| compound | space group | method | ⟨V$_{Bader}$⟩(Rh) [Å³] | ⟨V$_{Bader}$⟩(Ir) [Å³] | ⟨V$_{Bader}$⟩(Cu) [Å³] | ⟨V$_{Bader}$⟩(Ge) [Å³] |
|---|---|---|---|---|---|---|
| RhIrCuGe | F-43m | r²SCAN | 14.6 | 17.1 | 9.7 | 11.3 |